Computed values

| Formula | Space group | Functional | Remark | Pugh's ratio B/G | Longitudinal elastic wave velocity (v_l) [km/s] | Shear wave velocity [km/s] | Average speed of sound [km/s] | T_Debye [K] | Minimum lattice thermal conductivity [W/(m K)] |
|---|---|---|---|---|---|---|---|---|---|
| Zr2IrGa | P21/m | r2SCAN | metallic, and in good metals electrons carry most of the heat | 2.55 | 4.73 | 2.40 | 2.69 | 299 | 0.74 |
| intermetallic Gd6FeBi2 | P-62m, no. 189 | r2SCAN+rVV10 | metallic, and in good metals electrons carry most of the heat | 1.90 | 3.29 | 1.83 | 2.03 | 198 | 0.41 |
| Ta6Co16Ge7 (tantalum cobalt germanide) | Fm-3m, no. 225 | r2SCAN | metallic, and in good metals electrons carry most of the heat | 1.88 | 5.70 | 3.18 | 3.54 | 454 | 1.2 |
| intermetallic Ca3Mg2Al7 | R-3m, no. 166 | r2SCAN | metallic, and in good metals electrons carry most of the heat | 1.40 | 6.90 | 4.17 | 4.61 | 495 | 1.1 |
| intermetallic Y5Ru4Cu | P4/mmm, no. 123 | r2SCAN | metallic, and in good metals electrons carry most of the heat | 2.33 | 4.64 | 2.43 | 2.71 | 299 | 0.72 |
| Ba3Rh2RuO9 (barium rhodium ruthenium oxide) | R3m, no. 160 | r2SCAN | - | 2.36 | 4.97 | 2.59 | 2.89 | 359 | 0.98 |
| intermetallic Co3NiAl4 | P4/mmm, no. 123 | r2SCAN | metallic, and in good metals electrons carry most of the heat | 1.52 | 7.35 | 4.35 | 4.82 | 636 | 1.8 |
| La2CoPd3Ge4 (lanthanum cobalt palladium germanide) | P4mm, no. 99 | r2SCAN | metallic, and in good metals electrons carry most of the heat | 2.93 | 4.58 | 2.22 | 2.49 | 280 | 0.71 |
| Hf6C5O | C2/m, no. 12 | r2SCAN | metallic, and in good metals electrons carry most of the heat | 1.27 | 6.23 | 3.86 | 4.26 | 548 | 1.5 |
| Sc8AsSe3S4 | R-3m, no. 166 | r2SCAN | metallic, and in good metals electrons carry most of the heat | 1.72 | 6.24 | 3.57 | 3.97 | 442 | 1.0 |
| intermetallic PdPtAu2 | R3m, no. 160 | r2SCAN | metallic, and in good metals electrons carry most of the heat | 4.28 | 3.74 | 1.58 | 1.79 | 210 | 0.60 |
| Zn3Cr4(PO4)6 | P-1, no. 2 | r2SCAN+U | - | 2.05 | 7.68 | 4.18 | 4.66 | 628 | 1.8 |
| K2NiF4-type Rb2NiF4 | - | r2SCAN+U | - | 2.19 | 4.19 | 2.23 | 2.49 | 292 | 0.75 |
| intermetallic Ti2VPd | P4/mmm, no. 123 | r2SCAN | metallic, and in good metals electrons carry most of the heat | 2.59 | 5.57 | 2.81 | 3.15 | 377 | 1.0 |
| La5RuSe4 (lanthanum ruthenium selenide) | I4/m, no. 87 | r2SCAN+rVV10 | metallic, and in good metals electrons carry most of the heat | 1.93 | 4.05 | 2.24 | 2.50 | 244 | 0.51 |
| Zr4SiAs | P4/mcc, no. 124 | r2SCAN | metallic, and in good metals electrons carry most of the heat | 1.38 | 6.26 | 3.80 | 4.20 | 464 | 1.1 |